We ran DFT-r2SCAN on Cr2GeVS6 (R3) and found that its bulk modulus is 95 GPa. We ran DFT-r2SCAN on K2CeAg2S4 (C2/m) (-4.5% uniaxial strain along [001]) and found that its lattice constant a is 15.02 Å, its lattice constant b is 4.171 Å, its lattice constant c is 7.304 Å, its density is 4.328 g/cm³, its mean distance to the nearest neighbour is 2.690 Å and its shortest distance from Ce to its first shell of neighbours is 2.771 Å. When AlAs₃O₉ (Cc, no. 9) is calculated with DFT-r2SCAN, the electrons per atom (filled shells, O 2p) is 5.0 and the band centre from the valence band top (filled shells, O 2p) is -2.58 eV. We ran r2SCAN+rVV10 on rubidium rhodium uranium selenide (Rb₂Rh₂USe₆) (C2/m, no. 12) and found that its energy above hull is 29 meV/atom, its cohesive energy is 4.30 eV/atom, its density is 6.09 g/cm³ and its formation energy with spin-orbit coupling is -1.065 eV/atom. When Ca4InSn3 (Pmm2) is calculated with DFT-r2SCAN, the plasma frequency is 2.34 eV, the rms Fermi velocity is 5.30 ×10⁵ m/s, the resistivity times mean free path is 50.5 ×10⁻¹⁶ Ω m², the lowest plasma frequency is 0.90 eV, the highest plasma frequency is 3.49 eV and the resistivity times mean free path along best axis is 24.5 ×10⁻¹⁶ Ω m². We ran r2SCAN+U on MnNa₂GeCl₆ (R3, no. 146) and found that its hole mass (in the ab plane) is 2.9 m_e and its hole mass (along c) is 1.9 m_e. We ran DFT-r2SCAN on intermetallic ScTaFe₄ (F-43m, no. 216) and found that its net magnetic moment is 1.2 μB/atom. When the V_Si–As_Si complex in diamond cubic Si is calculated with DFT-HSE06, the transition level above valence band (+1/0) is 0.18 eV, the transition level below conduction band (+1/0) is 0.97 eV, the transition level above valence band (0/-1) is 0.79 eV and the transition level below conduction band (0/-1) is 0.35 eV. When Cu2MgSiSe2S2 (C2) is calculated with r2SCAN + spin-orbit coupling, the valence spin splitting is 0.00 meV, the valence spin splitting coefficient α is 0.06 eV Å, the conduction spin splitting is 0.00 meV and the conduction spin splitting coefficient α is 0.06 eV Å. We ran DFT-PBEsol on EuOs2P2 (I4/mmm) and found that its phonon-limited resistivity at 300 K is 17 μΩ cm. We ran DFT-r2SCAN on MgAl2SiO6 (Cmcm) and found that its formation energy is -3.1 eV/atom. When Zn₂GeTe₄ (I-42m, no. 121) is calculated with GW (G0W0@r2SCAN), the calculated least direct gap is 1.80 eV, the quasiparticle weight at valence top is 0.77, the quasiparticle weight at conduction bottom is 0.78, the calculated band gap with spin-orbit coupling is 1.13 eV and the calculated least direct gap with spin-orbit coupling is 1.54 eV. When intermetallic Pd₇Cu₂ (P-31m, no. 162) is calculated with DFT-r2SCAN, the mean Bader basin volume (Pd) is 15.1 Å³ and the mean Bader basin volume (Cu) is 11.4 Å³. When intermetallic UCoGa (P-62m, no. 189) is calculated with DFT-r2SCAN, the density is 12.2 g/cm³. Experimentally, it has a density of 11.96 g/cm³ (300 K). When CdTeAt (C2/m, no. 12) is calculated with r2SCAN+rVV10, the hole mass (along b) is 0.25 m_e, the hole mass (at 13° from [101]) is 1.1 m_e and the hole mass (at 15° from [10−1]) is 6.2 m_e. We ran r2SCAN+rVV10 on C11H13CuNO6 (P21) and found that its field gradient Vzz (N) is -6.04 ×10²¹ V/m², its field gradient's asymmetry (N) is 0.62, its quadrupole coupling size (N) is 2.98 MHz, its highest NQR line (N) is 2.70 MHz, its field gradient Vzz (Cu) is -12.7 ×10²¹ V/m² and its field gradient's asymmetry (Cu) is 0.18. We ran r2SCAN+U on magnesium vanadium oxide (MgV₄O₁₀) (P-1, no. 2) and found that its other spins edge below the valence band top is 1.55 eV and its other spins edge above the conduction band bottom is 0.13 eV. When sodium cerium silver selenide (Na₃Ce₂AgSe₆) (C2/m, no. 12) is calculated with r2SCAN+rVV10 shifted to the HSE06 gap, the calculated onset above band gap is 0.10 eV, the onset of direct absorption at 10 per μm is 1.72 eV and the efficiency of an ideal solar cell 0.5 μm thick by direct absorption is 28.0 %. We ran r2SCAN+U+rVV10 on MnGe₃I₈ (R-3m, no. 166) and found that its sizes of spin moments (with spin-orbit coupling, Mn) is 4.62 μB. We ran DFT-r2SCAN on La8CoRhPd2 (P2/m) and found that its field gradient Vzz (Pd) is -16.8 ×10²¹ V/m², its field gradient's asymmetry (Pd) is 0.45, its quadrupole coupling size (Pd) is 268 MHz and its highest NQR line (Pd) is 77.6 MHz. We ran r2SCAN+U on Y₂MnO₈As (I-4m2, no. 119) and found that its mean Bader charge (Y) is 2.33 e, its mean Bader charge (Mn) is 2.00 e, its mean Bader charge (As) is 2.85 e and its mean Bader charge (O) is -1.19 e. When WSeCl₄ (P-1, no. 2) (at the lattice parameters of WSCl₄) is calculated with r2SCAN+D3(BJ)-ATM, the calculated smallest direct gap is 1.611 eV. When RbRa4F10 (I4/mmm) is calculated with DFT-r2SCAN, the states at the Fermi level per eV per atom of its element (Ra 6d) is 0.031 and the states at the Fermi level per eV per atom of its element (F 2p) is 1.32. We ran DFT-r2SCAN on GdAl2Si2 (P-3m1) and found that its electrons per atom (filled shells, Gd 5d) is 2.3, its band centre from the Fermi level (filled shells, Gd 5d) is -2.99 eV, its electrons per atom (filled shells, Gd 4f) is 7.1, its band centre from the Fermi level (filled shells, Gd 4f) is -5.80 eV, its electrons per atom (filled shells, Al 3p) is 1.9 and its band centre from the Fermi level (filled shells, Al 3p) is -4.95 eV.